{"formula": "rhombohedral Pb₂Mo₆Nb₆SiGe", "sg": "R3, No. 146", "xc": "vdW-DF3-opt1", "remark": "doubtful: it includes the strain energy of another functional's geometry", "energy of mixing from Nb3Mo3PbGe and Nb3Mo3PbSi in the R3 structure [meV/atom]": -0.727}